We ran DFT (r2SCAN) on GdRh2Si [Cmcm] and found that its unit cell volume (16 atoms) is 284.2 Å³.
When Bi2GaSnTe6 [C2/m] is calculated with r2SCAN+rVV10, the conventional cell volume (Z = 4) is 1338 Å³.